DFT results

1. Pt₂Te₃ in R3̄m: rev-vdW-DF2 density 10.61 g/cm³, energy above competing phases -2 meV/atom, states at Fermi level 0.29 per eV per atom
2. LaIn₂Bi₂ in Cmcm: r2SCAN+rVV10 colour CIELAB (L*) 86, colour CIELAB (a*) 0.00, colour CIELAB (b*) 2, colour CIELAB (C*) 2
3. Au5Ag4Sb in P3m1, at 4 GPa: r²SCAN change in volume -3.705 %
4. VNi₅Zn₂ in I4/mmm: r²SCAN permittivity at 633 nm (ε1) -8.5, permittivity at 633 nm (ε2) 40
5. LaPt₂In in Amm2: r²SCAN electrons per atom (filled shells, In 5s) 1.2, band centre from the Fermi level (filled shells, In 5s) -6.03 eV, electrons per atom (filled shells, In 5p) 2.0, band centre from the Fermi level (filled shells, In 5p) -3.17 eV
6. CsLaP₄O₁₂ in P2₁: BLYP energy of formation -2.48 eV/atom
7. Mg₃Ag₂Au₄ in C2/c: r²SCAN field gradient Vzz (Ag) -5.40 ×10²¹ V/m², field gradient's asymmetry (Ag) 0.82
8. Ag(111)/single-layer MoSi₂N₄ contact: r2SCAN+rVV10 unrelaxed work of separation 0.460 J/m², spacing 3.04 Å, work function of the contact 4.56 eV, change of vacuum level on adding the sheet -0.985 eV